{"compound": "Ba2SnSbAs", "space_group": "P2_1/m", "method": "r²SCAN+SOC", "remark": "The undoped crystal's own electrons and holes change the coefficient by 10 μV/K or more up to 10¹⁹ per cm³ at 300 K, up to 10²⁰ at 600 K and up to 10²⁰ at 900 K, and the second set's often at heavier doping and lower temperature too. Those values, of which some even have their sign reversed, hang on the gap, and on giving electrons and holes the same relaxation time. r2SCAN usually makes a gap too narrow. HSE06 gives these bands a gap of 0.28 eV", "undoped electrical conductivity over relaxation time along the best-conducting direction at 300 K [×10¹⁸ per Ω m s]": 0.39, "undoped electrical conductivity over relaxation time along the best-conducting direction at 600 K [×10¹⁸ per Ω m s]": 2.6, "undoped electrical conductivity over relaxation time along the best-conducting direction at 900 K [×10¹⁸ per Ω m s]": 6.3, "second-highest principal conductivity over scattering time at 300 K without doping [×10¹⁸ per Ω m s]": 0.14, "second-highest principal conductivity over scattering time at 600 K without doping [×10¹⁸ per Ω m s]": 0.81, "second-highest principal conductivity over scattering time at 900 K without doping [×10¹⁸ per Ω m s]": 1.7}
{"compound": "BiSbTe3", "space_group": "P21/m", "method": "HSE06+SOC", "intrinsic σ/τ at 300 K [×10¹⁸ per Ω m s]": 0.0071, "intrinsic σ/τ at 600 K [×10¹⁸ per Ω m s]": 0.48, "intrinsic σ/τ at 900 K [×10¹⁸ per Ω m s]": 2.2}
{"compound": "MgTa2S4", "space_group": "Imm2", "method": "r²SCAN+SOC", "remark": "The undoped crystal's own electrons and holes change the coefficient by 10 μV/K or more up to 10¹⁸ per cm³ at 300 K, up to 10¹⁹ at 600 K and up to 10²⁰ at 900 K, and the second set's often at heavier doping and lower temperature too. Those values, of which some even have their sign reversed, hang on the gap, and on giving electrons and holes the same relaxation time. r2SCAN usually makes a gap too narrow. HSE06 gives these bands a gap of 0.48 eV", "σ_a/τ (undoped, 300 K) [×10¹⁸ per Ω m s]": 0.013, "σ_a/τ (undoped, 600 K) [×10¹⁸ per Ω m s]": 0.42, "σ_a/τ (undoped, 900 K) [×10¹⁸ per Ω m s]": 1.8, "intrinsic electrical conductivity in the b direction divided by the relaxation time at 300 K [×10¹⁸ per Ω m s]": 0.023, "intrinsic electrical conductivity in the b direction divided by the relaxation time at 600 K [×10¹⁸ per Ω m s]": 0.72, "intrinsic electrical conductivity in the b direction divided by the relaxation time at 900 K [×10¹⁸ per Ω m s]": 2.9}
{"compound": "ordered Hg0.5Cd0.5Te", "space_group": "R3m", "method": "HSE06+SOC", "intrinsic σ/τ at 300 K [×10¹⁸ per Ω m s]": 0.0021, "intrinsic σ/τ at 600 K [×10¹⁸ per Ω m s]": 0.12, "intrinsic σ/τ at 900 K [×10¹⁸ per Ω m s]": 0.53}
{"compound": "Ti3Ni4Bi2Sb2", "space_group": "I-42m", "method": "r²SCAN+SOC", "remark": "The undoped crystal's own electrons and holes change the coefficient by 10 μV/K or more up to 10¹⁹ per cm³ at 600 K and up to 10²⁰ at 900 K, and the second set's often at heavier doping and lower temperature too. Those values, of which some even have their sign reversed, hang on the gap, and on giving electrons and holes the same relaxation time. HSE06 gives these bands a gap of 0.63 eV", "σ_a/τ (undoped, 300 K) [×10¹⁸ per Ω m s]": 7.9e-05, "σ_a/τ (undoped, 600 K) [×10¹⁸ per Ω m s]": 0.049, "σ_a/τ (undoped, 900 K) [×10¹⁸ per Ω m s]": 0.52, "c-axis electrical conductivity per relaxation time σ/τ of the undoped material at 300 K [×10¹⁸ per Ω m s]": 5.7e-05, "c-axis electrical conductivity per relaxation time σ/τ of the undoped material at 600 K [×10¹⁸ per Ω m s]": 0.033, "c-axis electrical conductivity per relaxation time σ/τ of the undoped material at 900 K [×10¹⁸ per Ω m s]": 0.38}
{"compound": "chalcopyrite AgInSe2", "space_group": "I-42d", "method": "r²SCAN+SOC", "remark": "The undoped crystal's own electrons and holes change the coefficient by 10 μV/K or more up to 10¹⁸ per cm³ at 600 K and up to 10¹⁹ at 900 K, and the second set's often at heavier doping and lower temperature too. Those values, of which some even have their sign reversed, hang on the gap, and on giving electrons and holes the same relaxation time. r2SCAN usually makes a gap too narrow. HSE06 gives these bands a gap of 0.90 eV", "σ_a/τ (undoped, 300 K) [×10¹⁸ per Ω m s]": 0.00068, "σ_a/τ (undoped, 600 K) [×10¹⁸ per Ω m s]": 0.079, "σ_a/τ (undoped, 900 K) [×10¹⁸ per Ω m s]": 0.49, "c-axis electrical conductivity per relaxation time σ/τ of the undoped material at 300 K [×10¹⁸ per Ω m s]": 0.00091, "c-axis electrical conductivity per relaxation time σ/τ of the undoped material at 600 K [×10¹⁸ per Ω m s]": 0.094, "c-axis electrical conductivity per relaxation time σ/τ of the undoped material at 900 K [×10¹⁸ per Ω m s]": 0.56}
{"compound": "Cu3NbO4", "space_group": "I-42m", "method": "r²SCAN+SOC", "remark": "The undoped crystal's own electrons and holes change the coefficient by 10 μV/K or more up to 10²¹ per cm³ at 300 K, up to 10²¹ at 600 K and up to 10²¹ at 900 K, and the second set's often at heavier doping and lower temperature too. Those values, of which some even have their sign reversed, hang on the overlap, and on giving electrons and holes the same relaxation time. r2SCAN can close a real gap. HSE06 gives these bands a gap of 1.35 eV", "σ_a/τ (undoped, 300 K) [×10¹⁸ per Ω m s]": 2.7, "σ_a/τ (undoped, 600 K) [×10¹⁸ per Ω m s]": 7.1, "σ_a/τ (undoped, 900 K) [×10¹⁸ per Ω m s]": 13, "c-axis electrical conductivity per relaxation time σ/τ of the undoped material at 300 K [×10¹⁸ per Ω m s]": 3.8, "c-axis electrical conductivity per relaxation time σ/τ of the undoped material at 600 K [×10¹⁸ per Ω m s]": 8.4, "c-axis electrical conductivity per relaxation time σ/τ of the undoped material at 900 K [×10¹⁸ per Ω m s]": 14}
{"compound": "RbBa4Sb3O", "space_group": "I4/mcm", "method": "HSE06+SOC", "intrinsic σ/τ at 900 K [×10¹⁸ per Ω m s]": 0.0018}
{"compound": "tetragonal CsAuCl3 perovskite", "method": "HSE06+SOC", "intrinsic σ/τ at 600 K [×10¹⁸ per Ω m s]": 0.0023, "intrinsic σ/τ at 900 K [×10¹⁸ per Ω m s]": 0.075}
{"compound": "BiScTe3", "space_group": "R3m", "method": "HSE06+SOC", "intrinsic σ/τ at 300 K [×10¹⁸ per Ω m s]": 0.62, "intrinsic σ/τ at 600 K [×10¹⁸ per Ω m s]": 1.6, "intrinsic σ/τ at 900 K [×10¹⁸ per Ω m s]": 2.9}
{"compound": "Ag2CdGeS4", "space_group": "Pmn2_1", "method": "HSE06+SOC", "σ_a/τ (undoped, 900 K) [×10¹⁸ per Ω m s]": 0.00012, "intrinsic electrical conductivity in the b direction divided by the relaxation time at 900 K [×10¹⁸ per Ω m s]": 9e-05, "c-axis electrical conductivity per relaxation time σ/τ of the undoped material at 900 K [×10¹⁸ per Ω m s]": 9.4e-05}
{"compound": "PdB2O4", "space_group": "I-42d", "method": "r²SCAN+SOC", "remark": "The undoped crystal's own electrons and holes change the coefficient by 10 μV/K or more up to 10¹⁹ per cm³ at 900 K, and the second set's often at heavier doping and lower temperature too. Those values hang on the gap, and on giving electrons and holes the same relaxation time. r2SCAN usually makes a gap too narrow. HSE06 gives these bands a gap of 2.92 eV; The holes are so heavy that they may hop rather than move in bands, which the calculation assumes", "σ_a/τ (undoped, 600 K) [×10¹⁸ per Ω m s]": 0.00010, "σ_a/τ (undoped, 900 K) [×10¹⁸ per Ω m s]": 0.0079, "c-axis electrical conductivity per relaxation time σ/τ of the undoped material at 600 K [×10¹⁸ per Ω m s]": 3.3e-05, "c-axis electrical conductivity per relaxation time σ/τ of the undoped material at 900 K [×10¹⁸ per Ω m s]": 0.0023}
{"compound": "Sr2Cu2ZnO2Se2", "space_group": "I4/mmm", "method": "r²SCAN+SOC", "remark": "The undoped crystal's own electrons and holes change the coefficient by 10 μV/K or more up to 10¹⁸ per cm³ at 900 K, and the second set's often at heavier doping and lower temperature too. Those values hang on the gap, and on giving electrons and holes the same relaxation time. r2SCAN usually makes a gap too narrow. HSE06 gives these bands a gap of 1.86 eV", "σ_a/τ (undoped, 600 K) [×10¹⁸ per Ω m s]": 0.00014, "σ_a/τ (undoped, 900 K) [×10¹⁸ per Ω m s]": 0.0089, "c-axis electrical conductivity per relaxation time σ/τ of the undoped material at 600 K [×10¹⁸ per Ω m s]": 0.00013, "c-axis electrical conductivity per relaxation time σ/τ of the undoped material at 900 K [×10¹⁸ per Ω m s]": 0.0087}
{"compound": "AuAsSe", "space_group": "Pca2_1", "method": "r²SCAN+SOC", "remark": "The undoped crystal's own electrons and holes change the coefficient by 10 μV/K or more up to 10¹⁹ per cm³ at 600 K and up to 10¹⁹ at 900 K, and the second set's often at heavier doping and lower temperature too. Those values, of which some even have their sign reversed, hang on the gap, and on giving electrons and holes the same relaxation time. r2SCAN usually makes a gap too narrow. HSE06 gives these bands a gap of 0.71 eV", "σ_a/τ (undoped, 300 K) [×10¹⁸ per Ω m s]": 0.00057, "σ_a/τ (undoped, 600 K) [×10¹⁸ per Ω m s]": 0.12, "σ_a/τ (undoped, 900 K) [×10¹⁸ per Ω m s]": 0.90, "intrinsic electrical conductivity in the b direction divided by the relaxation time at 300 K [×10¹⁸ per Ω m s]": 0.00034, "intrinsic electrical conductivity in the b direction divided by the relaxation time at 600 K [×10¹⁸ per Ω m s]": 0.080, "intrinsic electrical conductivity in the b direction divided by the relaxation time at 900 K [×10¹⁸ per Ω m s]": 0.64}
{"compound": "TlLuS2", "space_group": "R-3m", "method": "r²SCAN+SOC", "intrinsic σ/τ at 900 K [×10¹⁸ per Ω m s]": 0.0030}
{"compound": "Ag2CdGeTe4", "space_group": "I-4", "method": "HSE06+SOC", "σ_a/τ (undoped, 600 K) [×10¹⁸ per Ω m s]": 0.0065, "σ_a/τ (undoped, 900 K) [×10¹⁸ per Ω m s]": 0.095, "c-axis electrical conductivity per relaxation time σ/τ of the undoped material at 600 K [×10¹⁸ per Ω m s]": 0.0064, "c-axis electrical conductivity per relaxation time σ/τ of the undoped material at 900 K [×10¹⁸ per Ω m s]": 0.085}